Calculated properties

- La3PdGa3 (C2/m): r²SCAN states at the Fermi level 0.69 per eV per atom
- Fe53P20Cr18Zr9 amorphous alloy: r²SCAN (remark: a learned potential made the glass) density 6.727 g/cm³, formation energy -0.170 eV/atom
- PdBaSi4 (No. 12): r²SCAN shear modulus 48.2 GPa, Young's modulus 116 GPa, Poisson ratio 0.20, density 4.81 g/cm³, hydrostatic bulk modulus 62.9 GPa, universal anisotropy index 0.40
- Tc2CrTi (No. 225): PBEsol volume 13.5 Å³ per atom
- ZnK2Po2 (No. 72): r2SCAN+rVV10 energy of formation -0.84 eV per atom
- Ru3CaO12 (No. 161): r²SCAN states at the Fermi level 0.49 per eV per atom
- Ta2W5Mo5 (C2/m): r²SCAN permittivity at 633 nm (ε1) -0.26, permittivity at 633 nm (ε2) 27
- V4SrCs2O12 (No. 123), p-type conduction: r2SCAN with spin–orbit coupling highest power factor over relaxation time (300 K) 6.9 ×10¹⁰ W/(m K² s), highest power factor over relaxation time (600 K) 15 ×10¹⁰ W/(m K² s), highest power factor over relaxation time (900 K) 23 ×10¹⁰ W/(m K² s)